DFT-r2SCAN gives the 99Ru Mössbauer effect in Y$_2$Ru$_3$IrGe$_4$ (space group P$\bar{4}$m2, #115) an average isomer shift relative to Ru metal of -0.47 mm/s.